According to r2SCAN meta-GGA, the 189Os Mössbauer effect in TlOsF6 (#166) has an isomer shift against a source of ¹⁸⁹Ir (Os) of 0.16 mm/s.